DFT results

We ran r2SCAN on intermetallic YRuGa4 (Pmma, #51) and found that its zz component of the Y electric-field-gradient tensor in its principal axis system is 5.80 ×10²¹ V/m², its ηQ(Y) is 0.77, its zz component of the Ru electric-field-gradient tensor in its principal axis system is 1.23 ×10²¹ V/m², its ηQ(Ru) is 0.05, its magnitude of CQ(Ru) is 13.7 MHz and its highest ν_NQR(Ru) is 4.11 MHz.

We ran r2SCAN on AgSbOSe (P4/nmm, #129) and found that its zz component of the Ag electric-field-gradient tensor in its principal axis system is -1.82 ×10²¹ V/m², its ηQ(Ag) is 0.00, its zz component of the Sb electric-field-gradient tensor in its principal axis system is -6.04 ×10²¹ V/m², its ηQ(Sb) is 0.00, its magnitude of CQ(Sb) is 79.2 MHz and its highest ν_NQR(Sb) is 23.8 MHz.

We ran r2SCAN on ZrPt (Pnma) and found that its zz component of the Zr electric-field-gradient tensor in its principal axis system is -5.60 ×10²¹ V/m², its ηQ(Zr) is 0.90, its magnitude of CQ(Zr) is 23.8 MHz and its highest ν_NQR(Zr) is 6.41 MHz.

We ran r2SCAN+rVV10 on Ag7Te3Se (Cm) and found that its zz component of the Se electric-field-gradient tensor in its principal axis system is -8.43 ×10²¹ V/m² and its ηQ(Se) is 0.64.

When La2AuGa7 (P-4m2) is calculated with r2SCAN, the zz component of the La electric-field-gradient tensor in its principal axis system is -3.17 ×10²¹ V/m², the ηQ(La) is 0.74, the magnitude of CQ(La) is 15.8 MHz and the highest ν_NQR(La) is 3.19 MHz.

We ran r2SCAN+U on BaMn2O3 (Immm) and found that its zz component of the Ba electric-field-gradient tensor in its principal axis system is 5.51 ×10²¹ V/m², its ηQ(Ba) is 0.28, its magnitude of CQ(Ba) is 31.4 MHz, its highest ν_NQR(Ba) is 15.9 MHz, its zz component of the Mn electric-field-gradient tensor in its principal axis system is 2.36 ×10²¹ V/m² and its ηQ(Mn) is 0.36.

We ran r2SCAN+U on La2MnGaO6 (lanthanum manganese gallium oxide) (P21/c, #14) and found that its zz component of the La electric-field-gradient tensor in its principal axis system is -10.8 ×10²¹ V/m², its ηQ(La) is 0.22, its magnitude of CQ(La) is 53.9 MHz, its highest ν_NQR(La) is 11.5 MHz, its zz component of the Mn electric-field-gradient tensor in its principal axis system is -3.19 ×10²¹ V/m² and its ηQ(Mn) is 0.21.

We ran r2SCAN on intermetallic TiTaMnCo (P4mm, #99) and found that its zz component of the Co electric-field-gradient tensor in its principal axis system is -1.36 ×10²¹ V/m², its ηQ(Co) is 0.00, its magnitude of CQ(Co) is 13.8 MHz and its highest ν_NQR(Co) is 2.95 MHz.

When ZrNi9Sb2 (zirconium nickel antimonide) (P4/mmm, #123) is calculated with r2SCAN, the zz component of the Zr electric-field-gradient tensor in its principal axis system is 2.85 ×10²¹ V/m², the ηQ(Zr) is 0.00, the magnitude of CQ(Zr) is 12.1 MHz, the highest ν_NQR(Zr) is 3.64 MHz, the zz component of the Sb electric-field-gradient tensor in its principal axis system is 2.15 ×10²¹ V/m² and the ηQ(Sb) is 0.00.

When intermetallic Sr4Ag5Zn2 (P2/m, #10) is calculated with r2SCAN, the zz component of the Zn electric-field-gradient tensor in its principal axis system is 4.37 ×10²¹ V/m², the ηQ(Zn) is 0.12, the magnitude of CQ(Zn) is 12.9 MHz and the highest ν_NQR(Zn) is 3.86 MHz.

We ran r2SCAN on ScGeSbO6 (P42nm, #102) and found that its zz component of the Sc electric-field-gradient tensor in its principal axis system is 2.72 ×10²¹ V/m², its ηQ(Sc) is 0.12, its magnitude of CQ(Sc) is 14.5 MHz, its highest ν_NQR(Sc) is 3.10 MHz, its zz component of the Ge electric-field-gradient tensor in its principal axis system is -2.22 ×10²¹ V/m² and its ηQ(Ge) is 0.40.

When Mg3Ir3Cu2B (magnesium iridium copper boride) (P-62m, #189) is calculated with r2SCAN, the zz component of the Mg electric-field-gradient tensor in its principal axis system is -0.23 ×10²¹ V/m², the magnitude of CQ(Mg) is 1.11 MHz, the highest ν_NQR(Mg) is 0.325 MHz, the zz component of the Cu electric-field-gradient tensor in its principal axis system is 4.50 ×10²¹ V/m² and the ηQ(Cu) is 0.00.

When CaTi2O5 (Pmmn) is calculated with r2SCAN, the zz component of the Ca electric-field-gradient tensor in its principal axis system is -3.37 ×10²¹ V/m², the ηQ(Ca) is 0.36, the magnitude of CQ(Ca) is 3.33 MHz, the highest ν_NQR(Ca) is 0.704 MHz, the zz component of the Ti electric-field-gradient tensor in its principal axis system is -1.78 ×10²¹ V/m² and the ηQ(Ti) is 0.67.

When Fr3P2 (francium phosphide) (C2/c, #15) is calculated with r2SCAN+rVV10, the zz component of the P electric-field-gradient tensor in its principal axis system is 4.48 ×10²¹ V/m² and the ηQ(P) is 0.14.

When TlAgTiBr6 (thallium silver titanium bromide) (P312, #149) is calculated with r2SCAN+rVV10, the zz component of the Tl electric-field-gradient tensor in its principal axis system is -0.26 ×10²¹ V/m², the ηQ(Tl) is 0.00, the zz component of the Ag electric-field-gradient tensor in its principal axis system is 0.88 ×10²¹ V/m², the ηQ(Ag) is 0.00, the zz component of the Ti electric-field-gradient tensor in its principal axis system is -0.125 ×10²¹ V/m² and the ηQ(Ti) is 0.00.

When Ba2Zn4SnSi3 (barium zinc tin silicide) (P-4m2, #115) is calculated with r2SCAN, the zz component of the Ba electric-field-gradient tensor in its principal axis system is 4.62 ×10²¹ V/m², the ηQ(Ba) is 0.06, the magnitude of CQ(Ba) is 26.3 MHz, the highest ν_NQR(Ba) is 13.2 MHz, the zz component of the Sn electric-field-gradient tensor in its principal axis system is -22.8 ×10²¹ V/m² and the ηQ(Sn) is 0.00.

When TlYMo2O8 (thallium yttrium molybdenum oxide) (P-3m1, #164) is calculated with r2SCAN, the zz component of the Tl electric-field-gradient tensor in its principal axis system is -10.6 ×10²¹ V/m², the ηQ(Tl) is 0.00, the zz component of the Y electric-field-gradient tensor in its principal axis system is -4.07 ×10²¹ V/m², the ηQ(Y) is 0.00, the zz component of the Mo electric-field-gradient tensor in its principal axis system is 0.97 ×10²¹ V/m² and the ηQ(Mo) is 0.00.

When RaFe2I8 (P-1) is calculated with r2SCAN+U+rVV10, the zz component of the Ra electric-field-gradient tensor in its principal axis system is -4.17 ×10²¹ V/m², the ηQ(Ra) is 0.55, the zz component of the Fe electric-field-gradient tensor in its principal axis system is 0.48 ×10²¹ V/m² and the ηQ(Fe) is 0.79.

When Na2NiGaF7 (sodium nickel gallium fluoride) (Imma, #74) is calculated with r2SCAN+U, the zz component of the Ni electric-field-gradient tensor in its principal axis system is -2.63 ×10²¹ V/m², the ηQ(Ni) is 0.03, the magnitude of CQ(Ni) is 10.3 MHz, the highest ν_NQR(Ni) is 5.15 MHz, the zz component of the Ga electric-field-gradient tensor in its principal axis system is 2.41 ×10²¹ V/m² and the ηQ(Ga) is 0.20.

We ran r2SCAN+rVV10 on K2TeCl4 (I4/mmm, #139) and found that its zz component of the Cl electric-field-gradient tensor in its principal axis system is 13.7 ×10²¹ V/m², its ηQ(Cl) is 0.29, its magnitude of CQ(Cl) is 27.1 MHz and its highest ν_NQR(Cl) is 13.7 MHz.

When C4H6CdClN3O3S (P-1, #2) is calculated with r2SCAN+rVV10, the zz component of the S electric-field-gradient tensor in its principal axis system is -1.54 ×10²¹ V/m², the ηQ(S) is 0.99, the magnitude of CQ(S) is 2.58 MHz, the highest ν_NQR(S) is 1.49 MHz, the zz component of the Cl electric-field-gradient tensor in its principal axis system is -6.28 ×10²¹ V/m² and the ηQ(Cl) is 0.47.

When Rb2AgU2S6 (C2/m) is calculated with r2SCAN+rVV10, the zz component of the Rb electric-field-gradient tensor in its principal axis system is -5.95 ×10²¹ V/m², the ηQ(Rb) is 0.42, the magnitude of CQ(Rb) is 19.2 MHz, the highest ν_NQR(Rb) is 9.88 MHz, the zz component of the Ag electric-field-gradient tensor in its principal axis system is 3.26 ×10²¹ V/m² and the ηQ(Ag) is 0.71.

We ran r2SCAN on intermetallic Co4Ir (I4/m, #87) and found that its zz component of the Co electric-field-gradient tensor in its principal axis system is -1.03 ×10²¹ V/m², its ηQ(Co) is 0.74, its magnitude of CQ(Co) is 10.5 MHz and its highest ν_NQR(Co) is 2.12 MHz.

We ran r2SCAN on Ni9CuSn2 (P4/mmm) and found that its zz component of the Cu electric-field-gradient tensor in its principal axis system is 0.45 ×10²¹ V/m², its ηQ(Cu) is 0.00, its magnitude of CQ(Cu) is 2.38 MHz, its highest ν_NQR(Cu) is 1.19 MHz and its zz component of the Sn electric-field-gradient tensor in its principal axis system is 0.00 ×10²¹ V/m².